Computed values

## melt-quenched amorphous La2O3, scandium-for-lanthanum substitution, ⟨…⟩ over sites
HSE06 results
remark: this method failed its lab check; a learned potential made the glass
(+/0) CTL above the VBM: 0.60 eV
(+/0) CTL below the CBM: 4.15 eV

## tetragonal BaLa2ZnS5 in I4/mcm, barium-on-lanthanum antisite defect
r2SCAN with HSE06 band edges results
remark: further charges may be stable
(0/−) CTL above the VBM: 0.27 eV
(0/−) CTL below the CBM: 2.06 eV

## cubic Cd8Te7Se in F-43m, tellurium-on-cadmium antisite defect, 16e site (0.62, 0.62, 0.62)
HSE06 results
remark: further charges may be stable
(2+/+) CTL above the VBM: 0.17 eV
(2+/+) CTL below the CBM: 1.23 eV
(+/0) CTL above the VBM: 0.26 eV
(+/0) CTL below the CBM: 1.15 eV

## trigonal BaMg2P2 in P-3m1, holmium-for-barium substitution
r2SCAN+rVV10 with HSE06 band edges results
remark: 4f levels left out
(+/0) CTL above the VBM: 1.76 eV
(+/0) CTL below the CBM: 0.03 eV